Computed values

compound & space group & case & method & result \\
\hline
serpentine Ni$_3$Ge$_2$O$_5$(OH)$_4$ & #157 & - & HSE06 & maximum magnitude of the atomic-sphere moment μ(Ni) 1.72 Bohr magnetons \\
K$_2$TaNbO$_6$ & #160 & 2/2 superlattice & r²SCAN & electron effective mass 0.60 m0 \\
AgLiWO$_4$ & #5 & I-4 site ordering & HSE06 & computed energy gap 4.24 eV \\
Ti$_4$C$_3$ & #166 & - & r²SCAN & Ti 3d partial density of states at the Fermi level per eV per Ti atom 0.57; C 2p partial density of states at the Fermi level per eV per C atom 0.054 \\